First-principles data

r2SCAN+rVV10 with HSE06 band edges run on BaCaZnP2 (Cmc21), La on Ca's site, in the growth that favours it most finished: formation energy at the VBM for charge state +1 = -0.44 eV, formation energy at the VBM for charge state 0 = 0.74 eV
r2SCAN+rVV10 with HSE06 band edges run on Mg2SnSiAs4 (I-4), Mg on Sn's site, in the growth that favours it most (remark: further charges may be stable) finished: formation energy at the VBM for charge state -1 = 2.33 eV, formation energy at the VBM for charge state -2 = 3.09 eV
r2SCAN with HSE06 band edges run on half-Heusler BiHoPd, Sb_Bi, in the growth that favours it most finished: formation energy at the VBM for charge state 0 = 0.03 eV
r2SCAN with HSE06 band edges run on BO2SeY (Cmc21), Er_Y, in the growth that favours it most finished: formation energy at the VBM for charge state +1 = 0.39 eV, formation energy at the VBM for charge state 0 = 0.45 eV, formation energy at the VBM for charge state -2 = 7.61 eV
r2SCAN with HSE06 band edges run on half-Heusler hafnium nickel tin (F-43m), N_Sn, in the growth that favours it most (remark: further charges may be stable) finished: formation energy at the VBM for charge state +1 = 5.69 eV, formation energy at the VBM for charge state 0 = 5.73 eV, formation energy at the VBM for charge state -1 = 5.94 eV, formation energy at the VBM for charge state -3 = 7.11 eV
r2SCAN with HSE06 band edges run on bismuth phosphate (P21/m), Pb_Bi, in the growth that favours it most finished: formation energy at the VBM for charge state 0 = 1.24 eV, formation energy at the VBM for charge state -1 = 2.58 eV
r2SCAN with HSE06 band edges run on chalcopyrite BeP2Sn, O_P, in the growth that favours it most (remark: further charges may be stable) finished: formation energy at the VBM for charge state +1 = 2.90 eV, formation energy at the VBM for charge state 0 = 3.63 eV, formation energy at the VBM for charge state -1 = 4.13 eV
r2SCAN with HSE06 band edges run on AlB6O18ScSr6 (R-3), V_B, in the growth that favours it most finished: formation energy at the VBM for charge state +2 = 0.48 eV, formation energy at the VBM for charge state +1 = 1.29 eV, formation energy at the VBM for charge state 0 = 3.45 eV, formation energy at the VBM for charge state -1 = 5.73 eV, formation energy at the VBM for charge state -2 = 9.01 eV, formation energy at the VBM for charge state -3 = 12.29 eV